Ge3Si (Pmc2_1) / HSE06 / formation energy from the elements: 0.0 eV per atom
Ba2V3O9 (P2_1) / SevenNet-0 (machine-learned potential) / lowest zone-center optical phonon frequency (negative if imaginary): 48.34 cm⁻¹
MnCoNiAl (F-43m) / PBEsol / lowest zone-center optical phonon frequency (negative if imaginary): 230.1 cm⁻¹
In3NpF7 (Cm) / r2SCAN+U / formation energy from the elements: -2.7 eV per atom
AgPSe(011) surface (Pnma), AgP-terminated, with Se beneath / r2SCAN / change in distance of the outermost P atoms from the slab midplane on relaxation: -0.20 Å / change in distance of the outermost Ag atoms from the slab midplane on relaxation: -0.69 Å
amorphous HfMgSiOxNy (Hf:Mg:Si = 70:22:8, O:N = 80:20) / r2SCAN (remark: a learned potential made the glass) / dielectric constant κ (static): 17.405
La4MgGa (Pm) / r2SCAN / volume dependence of the magnetic moment, ∂ln m/∂ln V: 4.00 / bulk modulus under hydrostatic loading: 34.5 GPa
Sr2YbReO6(110) surface (Fm-3m), terminated by 2 O, with Sr2YbReO2 beneath / r2SCAN / electron work function: 3.3 eV
spinel CdIn2O4 (Fd-3m), +0.5% uniaxial strain along [001] / PET-OMat-S (machine-learned potential) / lowest zone-center optical phonon frequency (negative if imaginary): 80.95 cm⁻¹
Hf2ZrNi4Bi4 (I-42m), T = 600 K / r2SCAN / κL along a: 3.5 W/mK / κ_lat (b axis): 3.5 W/mK / lattice thermal conductivity along the c axis: 3.4 W/mK
Sc3RhPd2Sn3 (P-62m) / r2SCAN / volume-normalized absorption cross section of a small nanosphere in water (400–700 nm): 11 μm²/μm³ / volume-normalized absorption cross section of a small nanosphere in water (700–1350 nm): 3.3 μm²/μm³
C8H12I2Se (C2/c) / r2SCAN+rVV10 / ΔE_hull: 106 meV/atom / E_coh per atom: 4.21 eV per atom / crystallographic density Dx: 2.78 g/cm^3 / ΔEf with SOC: -0.062 eV per atom
SnGe7 (P-43m) / r2SCAN / crystallographic density Dx: 5.35 g/cm^3 / ΔE vs. competing phases: 35 meV/atom / E_coh per atom: 3.77 eV per atom / D(EF): 0.01 per eV per atom
Ag4AuTe5 (I4/m) / r2SCAN+rVV10 / 450 nm reflectance: 27 % / 550 nm reflectance: 57 % / 633 nm reflectance: 79 % / 650 nm reflectance: 81 %
BaGa4O7 (C2/c) / Boltzmann equation in r2SCAN / coherence fraction κC/(κP + κC) at 300 K from r2SCAN BTE calculations: 8.28 % / ratio of largest to smallest principal lattice thermal conductivity at 300 K from the phonon Boltzmann equation at the r²SCAN level: 1.68 / minimum over directions of the r2SCAN lattice thermal conductivity (LTC) at 300 K: 3.70 W/mK / mean fractional phonon linewidth at T = 300 K from r²SCAN Boltzmann transport calculations: 1.89 % / average lattice thermal conductivity at 300 K from the Boltzmann transport equation with r2SCAN: 4.65 W/mK
BaAu2SnS4 (C222_1), Au-on-Ba antisite defect / r2SCAN+rVV10 with HSE06 band edges / zero-phonon line (ZPL) for electron capture at q = 0: 1.24 eV / Franck–Condon shift for electron capture at charge 0: 0.56 eV / avg. phonon energy (e⁻ capture at q = 0): 19 meV / configuration-coordinate crossing-point barrier for electron capture by the 0 charge state: 0.21 eV / luminescence peak if a centre of charge 0 captures an electron radiatively: 0.69 eV / full width at half maximum of the emission band at 300 K for electron capture at charge 0: 0.41 eV
ZrTiMo14 (Cmmm) / r2SCAN / N_4d(EF) of Zr in states/(eV·Zr atom): 0.27 / N_3d(EF) of Ti in states/(eV·Ti atom): 0.40 / N_4d(EF) of Mo in states/(eV·Mo atom): 0.42
YTaIr2Sb2 (Pmn2_1) / r2SCAN / electric field gradient (EFG) Vzz at yttrium nuclei: -2.28 ×10²¹ V/m² / EFG asymmetry (Y): 0.41 / electric field gradient (EFG) Vzz at tantalum nuclei: 2.74 ×10²¹ V/m² / abs(CQ) for Ta: 210 MHz / frequency of the uppermost Ta NQR line: 44.3 MHz
Hf4SnS9Se (P3m1), pressurized to 6 GPa / r2SCAN+D3(BJ) / reciprocal of the direction-averaged inverse hole effective mass: 0.329 m0
V2Te2O9 (P2_1/c), vanadium vacancy, 4e site (0.29, 0.54, 0.26) / r2SCAN with HSE06 band edges / unpaired electron count at charge -5: 0.00
SrNiCu2 (R3m) / LDA (remark: doubtful: it includes the strain energy of another functional's geometry) / formation energy from the elements: 0.0 eV per atom
Y3RuBr3 (P2_1/m) / r2SCAN+rVV10 / solar absorptance of an opaque sample: 69 % / light transmittance τv of a 10 nm layer: 44 % / energy width ΔE of the hyperbolic window: 0.27 eV / average imaginary part of the interband relative permittivity (800–2500 nm): 4.3
Ca3TeSe2 (P-3m1), electrons / r2SCAN with spin–orbit coupling / S at carrier concentration 1e+18 cm⁻³ and T = 300 K: -494 uV/K / S at carrier concentration 1e+19 cm⁻³ and T = 300 K: -298 uV/K / S at carrier concentration 1e+20 cm⁻³ and T = 300 K: -123 uV/K / S at carrier concentration 1e+21 cm⁻³ and T = 300 K: -32 uV/K
NiSc7I12 (R-3) / r2SCAN+rVV10 / formation energy from the elements: -1.3 eV per atom